CaCu3V4O12 (space group R-3) by r2SCAN+U => bulk over shear modulus 1.89, longitudinal sound speed 8.47 km/s, transverse sound speed 4.72 km/s, mean sound speed 5.25 km/s, Debye temperature 734 K, minimum lattice thermal conductivity 2.2 W/(m K)